DFT (r2SCAN) predicts that zeta-Fe2N-type vanadium hemicarbide has a unscreened plasma energy of free electrons of 2.51 eV, a least unscreened plasma energy over polarisations of 2.07 eV, a lowest plasmon of 16.21 eV, a sunlight absorbed by an opaque piece of 41 %, a daylight through a 10 nm film of 18 % and a width of hyperbolic range of 0.00 eV.

DFT (r2SCAN) predicts that Ca2Zn2Sn3 (space group Cmcm, orthorhombic) has a unscreened plasma energy of free electrons of 3.13 eV, a least unscreened plasma energy over polarisations of 1.98 eV, a lowest plasmon of 12.86 eV, a sunlight absorbed by an opaque piece of 41 %, a daylight through a 10 nm film of 18 % and a width of hyperbolic range of 0.00 eV.

DFT (r2SCAN) predicts that Pd4Ag2Au3 (space group C2/m) has a unscreened plasma energy of free electrons of 5.68 eV, a least unscreened plasma energy over polarisations of 5.32 eV, a plasmonic quality −ε1/ε2 at 633 nm of 0.40, a sunlight absorbed by an opaque piece of 36 %, a daylight through a 10 nm film of 28 % and a width of hyperbolic range of 0.00 eV.

DFT (r2SCAN) gives RhPt8Ga6 (space group R-3, rhombohedral) a unscreened plasma energy of free electrons of 5.01 eV, a least unscreened plasma energy over polarisations of 4.88 eV, a lowest plasmon of 20.18 eV, a plasmonic quality −ε1/ε2 at 633 nm of 0.27, a sunlight absorbed by an opaque piece of 38 % and a daylight through a 10 nm film of 26 %.

DFT (r2SCAN) gives SrCa (space group P4/mmm) a unscreened plasma energy of free electrons of 3.73 eV, a least unscreened plasma energy over polarisations of 3.65 eV, a lowest plasmon of 4.10 eV, a width of clear window above plasmon of 0.00 eV, a plasmonic quality −ε1/ε2 at 633 nm of 2.1 and a sunlight absorbed by an opaque piece of 27 %.

DFT (r2SCAN) predicts that Nb5Al2C3 (space group R-3m, rhombohedral) has a unscreened plasma energy of free electrons of 3.34 eV, a least unscreened plasma energy over polarisations of 1.36 eV, a lowest plasmon of 21.54 eV, a sunlight absorbed by an opaque piece of 46 %, a daylight through a 10 nm film of 21 % and a width of hyperbolic range of 0.00 eV.

DFT (r2SCAN) gives Ba2Zn4Ga3Si (space group P-4m2) a unscreened plasma energy of free electrons of 4.52 eV, a least unscreened plasma energy over polarisations of 3.19 eV, a lowest plasmon of 11.46 eV, a plasmonic quality −ε1/ε2 at 633 nm of 0.03, a sunlight absorbed by an opaque piece of 39 % and a daylight through a 10 nm film of 26 %.

DFT (r2SCAN) predicts that Au2In3 (space group P63/mmc, hexagonal) has a unscreened plasma energy of free electrons of 6.41 eV, a least unscreened plasma energy over polarisations of 5.34 eV, a lowest plasmon of 10.08 eV, a plasmonic quality −ε1/ε2 at 633 nm of 0.73, a sunlight absorbed by an opaque piece of 23 % and a daylight through a 10 nm film of 16 %.

DFT (r2SCAN) predicts that Ca2SnBiN (space group P4/mmm) has a unscreened plasma energy of free electrons of 3.89 eV, a least unscreened plasma energy over polarisations of 3.81 eV, a lowest plasmon of 12.98 eV, a plasmonic quality −ε1/ε2 at 633 nm of 0.11, a sunlight absorbed by an opaque piece of 43 % and a daylight through a 10 nm film of 31 %.

DFT (r2SCAN) predicts that Mg3Pd (space group P63/mmc, hexagonal) has a unscreened plasma energy of free electrons of 6.83 eV, a lowest plasmon of 12.32 eV, a plasmonic quality −ε1/ε2 at 633 nm of 1.0, a sunlight absorbed by an opaque piece of 23 %, a daylight through a 10 nm film of 38 % and a width of hyperbolic range of 0.00 eV.

DFT (r2SCAN) gives Ba2RhPtGa6 (space group R-3m) a unscreened plasma energy of free electrons of 2.39 eV, a least unscreened plasma energy over polarisations of 2.28 eV, a lowest plasmon of 11.94 eV, a sunlight absorbed by an opaque piece of 44 %, a daylight through a 10 nm film of 21 % and a width of hyperbolic range of 0.00 eV.

DFT (r2SCAN) predicts that Ag4Au4Ge (space group I4/mmm, tetragonal) has a unscreened plasma energy of free electrons of 5.99 eV, a least unscreened plasma energy over polarisations of 5.93 eV, a plasmonic quality −ε1/ε2 at 633 nm of 1.6, a sunlight absorbed by an opaque piece of 24 %, a daylight through a 10 nm film of 35 % and a width of hyperbolic range of 0.00 eV.

DFT (r2SCAN) gives Mg4AgAu (space group C2/m, monoclinic) a unscreened plasma energy of free electrons of 7.00 eV, a least unscreened plasma energy over polarisations of 6.08 eV, a lowest plasmon of 9.76 eV, a plasmonic quality −ε1/ε2 at 633 nm of 0.94, a sunlight absorbed by an opaque piece of 22 % and a daylight through a 10 nm film of 18 %.

DFT (r2SCAN) predicts that Y8CSe4S3 (space group R-3m, rhombohedral) has a unscreened plasma energy of free electrons of 2.95 eV, a least unscreened plasma energy over polarisations of 2.57 eV, a lowest plasmon of 2.33 eV, a width of clear window above plasmon of 0.00 eV, a plasmonic quality −ε1/ε2 at 633 nm of 0.65 and a sunlight absorbed by an opaque piece of 49 %.

DFT (r2SCAN) predicts that MgZrPd2Al2 (space group P-3m1, trigonal) has a unscreened plasma energy of free electrons of 5.16 eV, a least unscreened plasma energy over polarisations of 4.88 eV, a lowest plasmon of 14.35 eV, a plasmonic quality −ε1/ε2 at 633 nm of 0.07, a sunlight absorbed by an opaque piece of 40 % and a daylight through a 10 nm film of 30 %.

DFT (r2SCAN) gives CaLaNi2As2 (space group P-3m1, trigonal) a unscreened plasma energy of free electrons of 3.34 eV, a least unscreened plasma energy over polarisations of 0.56 eV, a lowest plasmon of 14.20 eV, a sunlight absorbed by an opaque piece of 53 %, a daylight through a 10 nm film of 40 % and a width of hyperbolic range of 0.05 eV.